Crystal	Symmetry	Functional	Hull distance [meV/atom]	Cohesive energy per atom [eV/atom]	Total DOS at the Fermi energy [per eV per atom]	Band-structure Sommerfeld coefficient γ$_{band}$ [mJ/(mol K²)]	ρ [g/cc]	Formation enthalpy with spin-orbit coupling [eV/atom]	experimental value
Hf2ZrV9	R-3m	r2SCAN	83	4.96	1.13	32.0	7.76	0.077	-
FeSbTe	P2$_1$/c	r2SCAN	82	3.17	0.13	0.93	7.91	-0.002	density 7.97 g/cm³ (arsenopyrite type, 298 K, X-ray density)